Computed values

With HSE06, we obtain for the (101) surface of YScAs in P4/nmm (7.2 Å film) (remark: doubtful: it includes the strain energy of another functional's geometry) a surface energy of 1.6 J/m2. Calculations on the (10-2) surface of α-CaAlF5 in C2/c with r²SCAN yield a surface energy of 0.6 J/m2. With r²SCAN, we obtain for the (011) surface of TiTa2ON4 in Pmma a surface energy of 1.1 J/m2. With r2SCAN+rVV10, we obtain for ordered Sn<sub>0.25</sub>Ge<sub>0.75</sub>Te (21-31) in R3m a surface energy of 0.4 J/m2. Calculations on FeMn<sub>3</sub>Ni<sub>2</sub> (110) in P4/mmm (8.1 Å thick film) with PBEsol (remark: doubtful) yield a surface energy of 2.2 J/m2. With PBEsol, we obtain for the (001) surface plane of tin(II) sulfide (SnS) in P4/nmm (5.7 Å thick film) (remark: doubtful: the reference from which the result counts may be unsound) a surface energy of 0.1 J/m2. Calculations on CuGeMn<sub>4</sub> (001) in P4/mmm with r²SCAN yield a surface energy of 1.1 J/m2. Calculations on the (10-10) surface of NiAs-type NiTe in P63/mmc (ending in Te over 2 Ni) with r²SCAN yield a surface energy of 0.5 J/m2. With r²SCAN, we obtain for AgAl<sub>2</sub>Pr (02-21) in R-3m a surface energy of 1.1 J/m2. Calculations on the (110) surface of Y3VO6 in Ibca with r²SCAN (remark: may be polar) yield a surface energy of 1.2 J/m2. With r2SCAN+rVV10, we obtain for Ag<sub>2</sub>GeSeTe<sub>2</sub> (110) in Cmc2<sub>1</sub> (GeTeSe termination above Ag) a surface energy of 0.3 J/m2. Calculations on AgCo<sub>2</sub>Sn<sub>4</sub> (10-11) in R-3m (3.6 Å thick film) with r2SCAN+rVV10 (remark: doubtful: it includes the strain energy of another functional's geometry) yield a surface energy of 1.1 J/m2.